{"compound": "Zr2MnRh", "space_group": "P4/mmm", "method": "r2SCAN meta-GGA", "distance to the convex hull [meV/atom]": 61, "E_coh [eV atom⁻¹]": 5.45, "density of states at the Fermi level [per eV per atom]": 0.75, "unrenormalised electronic heat capacity coefficient [mJ/(mol K²)]": 7.12, "calculated density [g cm⁻³]": 7.88}
{"compound": "MgIrB", "space_group": "P6222", "method": "r2SCAN meta-GGA", "distance to the convex hull [meV/atom]": 0.0, "E_coh [eV atom⁻¹]": 5.51, "density of states at the Fermi level [per eV per atom]": 0.24, "unrenormalised electronic heat capacity coefficient [mJ/(mol K²)]": 1.71, "calculated density [g cm⁻³]": 9.97, "heat of formation with spin-orbit effects included [eV atom⁻¹]": -0.487}
{"compound": "Rh5IrPt6", "space_group": "Immm", "method": "r2SCAN meta-GGA", "distance to the convex hull [meV/atom]": 36, "E_coh [eV atom⁻¹]": 5.70, "density of states at the Fermi level [per eV per atom]": 1.55, "unrenormalised electronic heat capacity coefficient [mJ/(mol K²)]": 43.9, "calculated density [g cm⁻³]": 17.88, "heat of formation with spin-orbit effects included [eV atom⁻¹]": -0.012}
{"compound": "ScMn2Si2", "space_group": "I4/mmm", "method": "r2SCAN meta-GGA", "distance to the convex hull [meV/atom]": 0.0, "E_coh [eV atom⁻¹]": 4.54, "density of states at the Fermi level [per eV per atom]": 0.39, "unrenormalised electronic heat capacity coefficient [mJ/(mol K²)]": 4.60, "calculated density [g cm⁻³]": 4.78}
{"compound": "Mo2Si4O7(PO4)4", "space_group": "P-1", "method": "r²SCAN+U", "S_vib(50 K) [J/(mol K)]": 40, "S_vib(100 K) [J/(mol K)]": 132, "S_vib(200 K) [J/(mol K)]": 337, "S_vib(298 K) [J/(mol K)]": 515, "S_vib(600 K) [J/(mol K)]": 937, "S_vib(1000 K) [J/(mol K)]": 1313}
{"compound": "Cr5Ge3C", "space_group": "P63/mcm", "method": "PBEsol+DMFT", "coefficient of the T-linear term in the electronic heat capacity [mJ/(mol K²)]": 49.806}
{"compound": "VAu4", "space_group": "I4/m", "method": "r2SCAN meta-GGA", "S_vib(50 K) [J/(mol K)]": 38.0, "S_vib(100 K) [J/(mol K)]": 96.0, "S_vib(200 K) [J/(mol K)]": 172.5, "S_vib(298 K) [J/(mol K)]": 220.5, "S_vib(600 K) [J/(mol K)]": 306.5, "S_vib(1000 K) [J/(mol K)]": 369.5}
{"compound": "Ti5CrCo6", "space_group": "Cmmm", "method": "r2SCAN meta-GGA", "distance to the convex hull [meV/atom]": 0.0, "E_coh [eV atom⁻¹]": 4.96, "density of states at the Fermi level [per eV per atom]": 0.41, "unrenormalised electronic heat capacity coefficient [mJ/(mol K²)]": 11.6, "calculated density [g cm⁻³]": 6.83}
{"compound": "O1-lithium titanium disulfide (LiTiS2)", "method": "r2SCAN meta-GGA", "distance to the convex hull [meV/atom]": 0.0, "E_coh [eV atom⁻¹]": 4.68, "density of states at the Fermi level [per eV per atom]": 0.31, "unrenormalised electronic heat capacity coefficient [mJ/(mol K²)]": 2.96, "calculated density [g cm⁻³]": 3.06}
{"compound": "BiInS2", "space_group": "R3m", "method": "r²SCAN+rVV10", "heat capacity C_v at 50 K [J/(mol K)]": 46.8, "heat capacity C_v at 100 K [J/(mol K)]": 75.2, "heat capacity C_v at 200 K [J/(mol K)]": 92.0, "heat capacity C_v at 298 K [J/(mol K)]": 96.0, "heat capacity C_v at 600 K [J/(mol K)]": 98.8, "heat capacity C_v at 1000 K [J/(mol K)]": 99.6}
{"compound": "Mo5Si3C", "space_group": "P63/mcm", "method": "PET-MAD corrected by r²SCAN, by thermodynamic integration", "m.p. [K]": 2044, "enthalpy of fusion from a DFT-corrected potential [kJ/mol]": 292.5, "ΔV_fus/V (interatomic potential with DFT correction) [%]": 6.9}
{"compound": "ZrNi5Al4", "space_group": "P4/mmm", "method": "r2SCAN meta-GGA", "distance to the convex hull [meV/atom]": 59, "E_coh [eV atom⁻¹]": 4.93, "density of states at the Fermi level [per eV per atom]": 0.57, "unrenormalised electronic heat capacity coefficient [mJ/(mol K²)]": 13.5, "calculated density [g cm⁻³]": 6.51}
{"compound": "Cu2Al3 co-doped with Pt (2 of 8 Cu sites) and Ga (1 of 12 Al sites)", "method": "r2SCAN meta-GGA", "relative formation volume [%]": 2.01, "ΔH_f [eV/atom]": -0.415, "reaction energy for formation from competing phases [eV/atom]": 0.022}
{"compound": "Rh5Ir", "space_group": "P4/mmm", "method": "r2SCAN meta-GGA", "distance to the convex hull [meV/atom]": 7, "E_coh [eV atom⁻¹]": 5.73, "density of states at the Fermi level [per eV per atom]": 1.18, "unrenormalised electronic heat capacity coefficient [mJ/(mol K²)]": 16.68, "calculated density [g cm⁻³]": 14.17, "heat of formation with spin-orbit effects included [eV atom⁻¹]": -0.013}
{"compound": "YMg2Al9", "space_group": "R-3m", "method": "r2SCAN meta-GGA", "distance to the convex hull [meV/atom]": 42, "E_coh [eV atom⁻¹]": 3.44, "density of states at the Fermi level [per eV per atom]": 0.44, "unrenormalised electronic heat capacity coefficient [mJ/(mol K²)]": 12.4, "calculated density [g cm⁻³]": 2.83}
{"compound": "Sr2CrO4Cl", "space_group": "Pbcm", "method": "r²SCAN+U", "heat capacity C_v at 50 K [J/(mol K)]": 38.4, "heat capacity C_v at 100 K [J/(mol K)]": 89.6, "heat capacity C_v at 200 K [J/(mol K)]": 138.4, "heat capacity C_v at 298 K [J/(mol K)]": 160.8, "heat capacity C_v at 600 K [J/(mol K)]": 186.4, "heat capacity C_v at 1000 K [J/(mol K)]": 194.4}
{"compound": "amorphous Ta56Nb30Ge14 oxide", "method": "r²SCAN+rVV10", "remark": "a learned potential made the glass", "lattice vibrational entropy at room temperature [k_B per atom]": 2.39, "vibrational zero-point energy [meV/atom]": 72.7}
{"compound": "CaAl7", "space_group": "Fm-3m", "method": "r2SCAN meta-GGA", "distance to the convex hull [meV/atom]": 147, "E_coh [eV atom⁻¹]": 3.39, "density of states at the Fermi level [per eV per atom]": 0.34, "unrenormalised electronic heat capacity coefficient [mJ/(mol K²)]": 6.32, "calculated density [g cm⁻³]": 2.66}
{"compound": "Ta2PdSe2S4", "space_group": "C2/m", "method": "r²SCAN+rVV10", "S_vib(50 K) [J/(mol K)]": 28.8, "S_vib(100 K) [J/(mol K)]": 84.6, "S_vib(200 K) [J/(mol K)]": 189.0, "S_vib(298 K) [J/(mol K)]": 265.5, "S_vib(600 K) [J/(mol K)]": 414.0, "S_vib(1000 K) [J/(mol K)]": 526.5}
{"compound": "HfTa4Fe", "space_group": "C2/m", "method": "PBEsol+DMFT", "coefficient of the T-linear term in the electronic heat capacity [mJ/(mol K²)]": 17.268}
{"compound": "L12 Ni3Pd", "method": "PBEsol+DMFT", "coefficient of the T-linear term in the electronic heat capacity [mJ/(mol K²)]": 107.80}
{"compound": "stannite-type Cu2CdSnTe4", "method": "r²SCAN, harmonic, at constant volume", "C_V(298 K) from r2SCAN harmonic phonons [J/(mol K)]": 193.6}
{"compound": "V4GaC2P", "space_group": "P-6m2", "method": "PBEsol+DMFT", "coefficient of the T-linear term in the electronic heat capacity [mJ/(mol K²)]": 10.288}
{"compound": "Mg3Pt12Si", "space_group": "P4/mmm", "method": "r2SCAN meta-GGA", "distance to the convex hull [meV/atom]": 67, "E_coh [eV atom⁻¹]": 5.43, "density of states at the Fermi level [per eV per atom]": 0.78, "unrenormalised electronic heat capacity coefficient [mJ/(mol K²)]": 29.4, "calculated density [g cm⁻³]": 16.91, "heat of formation with spin-orbit effects included [eV atom⁻¹]": -0.527}